Cu3Pd2Hg [P-3m1]; PET-OMat-S (machine-learned potential); highest zone-centre vibration of the computed cell 193.5 cm⁻¹
Bi2PtNiLa2 [P-4m2]; LDA; highest zone-centre vibration of the computed cell 164.0 cm⁻¹
Ra2Ba3SrSe6 [Cm]; HSE06; highest zone-centre vibration of the computed cell 159.4 cm⁻¹; energy of mixing from RaSr2Se3 and RaBa2Se3 in the P-3m1 structure 5.195 meV/atom
Co2RuZrC [P4/mmm]; PBEsol; highest zone-centre vibration of the computed cell 793.6 cm⁻¹
Y2SiGeO7 [P21/m]; r²SCAN+D3(BJ)-ATM; highest zone-centre vibration of the computed cell 1006 cm⁻¹; energy of mixing from Y2Si2O7 and Y2Ge2O7 in the P21/m structure 0.251 meV/atom
ordered Al0.25In0.75Sb [P-43m]; r2SCAN; highest zone-centre vibration of the computed cell 291.1 cm⁻¹; energy of mixing from InSb and AlSb in the F-43m structure 6.179 meV/atom
marcasite-type ruthenium diantimonide; MACE-MPA-0 (machine-learned potential); highest zone-centre vibration of the computed cell 229.3 cm⁻¹
Al3BP4 [P63mc]; PBEsol; highest zone-centre vibration of the computed cell 653.8 cm⁻¹; energy of mixing from BP and AlP in the P63mc structure 124.6 meV/atom
SSe2 [P41212]; HSE06; highest zone-centre vibration of the computed cell 267.5 cm⁻¹